Calculated properties

Crystal, Space group, Case, Method, Result
CaLaMnMoO₆, "Pc, No. 7", -, r²SCAN+U, mean Bader charge (Ca) 1.61 e; mean Bader charge (La) 2.15 e; mean Bader charge (Mn) 1.56 e; mean Bader charge (Mo) 2.60 e; mean Bader charge (O) -1.32 e
RbKNbBr₆, "P3̄1c, No. 163", -, r²SCAN+rVV10, other spins edge below the valence band top 1.72 eV; other spins edge above the conduction band bottom 0.46 eV
NaNd(SO₄)₂, "P1̄, No. 2", "neutral sulfur vacancy, Wyckoff 2i, x = 0.13, y = 0.32, z = 0.79, sulfur-rich growth", DFT-r2SCAN, unrelaxed formation energy 14.93 eV; change of net moment without 4f moments 0.0 μB
ScIr₂Al, "Fm3̄m, No. 225", -, DFT-r2SCAN, mean Bader basin volume (Sc) 8.7 Å³; mean Bader basin volume (Ir) 22.9 Å³; mean Bader basin volume (Al) 5.2 Å³
CaYAuTe₃, "C2/m, No. 12", -, r²SCAN+rVV10, "electrons per atom (filled shells, Y 4d) 1.9; electrons per atom (filled shells, Au 5d) 9.7; band centre from the Fermi level (filled shells, Au 5d) -4.54 eV; electrons per atom (filled shells, Te 5s) 1.8; band centre from the Fermi level (filled shells, Te 5s) -11.47 eV; electrons per atom (filled shells, Te 5p) 4.8"
Nd₂ScSi₂, "P4/mbm, No. 127", -, DFT-r2SCAN, field gradient Vzz (Sc) 3.19 ×10²¹ V/m²; field gradient's asymmetry (Sc) 0.00; quadrupole coupling size (Sc) 17.0 MHz; highest NQR line (Sc) 3.63 MHz; field gradient Vzz (Si) 2.51 ×10²¹ V/m²; field gradient's asymmetry (Si) 0.26
Gd₅S₇, "C2/m, No. 12", -, r²SCAN+rVV10, bulk modulus 81 GPa
Sc₆Rh₅Si, "Cmmm, No. 65", -, DFT-r2SCAN, mean Bader charge (Sc) 1.57 e; mean Bader charge (Rh) -1.60 e; mean Bader charge (Si) -1.38 e